compound; method; remark; result
junction between Zn0.5Mg0.5S0.625Se0.375 and ZnSe, pseudomorphic on ZnSe(110); HSE06 + spin-orbit coupling; -; "electron barrier from the first layer into the second -0.238 eV; hole barrier from the first layer into the second -0.753 eV; computed first layer's gap 3.314 eV; computed second layer's gap 2.323 eV"
junction between GaSb0.5As0.5 and Al0.4375In0.5625As, pseudomorphic on GaSb0.5As0.5(001); HSE06 + spin-orbit coupling; -; "electron barrier from the first layer into the second -0.069 eV; hole barrier from the first layer into the second 0.611 eV; computed first layer's gap 0.754 eV; computed second layer's gap 1.295 eV"
junction between AlAs and AlP, pseudomorphic on AlP(001); HSE06 + spin-orbit coupling; -; "electron barrier from the first layer into the second -0.125 eV; hole barrier from the first layer into the second 0.709 eV; computed first layer's gap 1.67 eV; computed second layer's gap 2.25 eV"
NaNb0.75Sb0.25O3/NaSbO3 on SrTiO3(001); a dielectric-dependent hybrid + spin-orbit coupling; this method failed a lab check: barrier for electrons; electron barrier from the first layer into the second -0.847 eV